Calculated properties

Within SG4, BaPt2Au3 (space group P6/mmm) is found to have a unit cell volume (Z = 1) of 121.5 Å³.
ZnAl2S2Se2 (space group Cmm2) was studied in DFT-LDA, where its unit cell volume equals 296.2 Å³ and its number of atoms in the cell equals 14.
Ge2C (space group I-4m2, no. 119) was studied in PET-MAD-S 1.6 (machine-learned potential), where its unit cell volume (Z = 4) equals 179.7 Å³.
Within DFT (r2SCAN), Al2Fe2Y (space group I4/mmm, no. 139) is found to have a unit cell volume of 172.3 Å³ and a number of formula units Z of 2.
Mo2Hf2C3 (space group R-3m, no. 166) was studied in PET-OMat-S (machine-learned potential), where its unit cell volume (hexagonal axes) equals 268.5 Å³ and its number of formula units Z equals 3.
Within DFT (r2SCAN), CaRu2Si2 (space group I4/mmm) is found to have a unit cell volume of 168.6 Å³ and a number of formula units Z of 2.
Within DFT (PBEsol), MgTe (space group P42/mnm) is found to have a unit cell volume (8 atoms) of 278.9 Å³.
Ru2NbSc (space group Fm-3m, no. 225) was studied in DFT (r2SCAN), where its unit cell volume (16 atoms) equals 254.6 Å³ and its volume per atom equals 15.91 Å³.
Within DFT (r2SCAN), InPt6Mn (space group P4/mmm, no. 123) is found to have a unit cell volume (8 atoms) of 124.9 Å³ and a volume per atom of 15.61 Å³.
ZnNiPdCa2 (space group Imm2, no. 44) was studied in DFT (PBEsol), where its unit cell volume equals 195.8 Å³, its number of formula units Z equals 2 and its volume per atom equals 19.58 Å³.
Within DFT (PBEsol), Sr2Pd2Ag (space group C2/c) is found to have a unit cell volume (Z = 4) of 470.7 Å³.
Within DFT (r2SCAN), AlCo4Ge3 (space group R3, no. 146) is found to have a unit cell volume (hexagonal axes, Z = 3) of 291.4 Å³.
Within r2SCAN+rVV10, Rb12GaGe4VS18 (space group Cm, no. 8) is found to have a unit cell volume (Z = 2) of 2161 Å³.
Within DFT (r2SCAN), Zn2TiHf (space group Fm-3m, no. 225) is found to have a unit cell volume (16 atoms) of 263.4 Å³.
Ga4AlN2P3 (space group R3m) was studied in DFT-LDA, where its unit cell volume (hexagonal axes, Z = 3) equals 481.7 Å³.
Within PET-OMat-S (machine-learned potential), Y2TeS (space group R3m, no. 160) is found to have a unit cell volume (hexagonal axes) of 300.1 Å³ and a number of atoms in the cell of 12.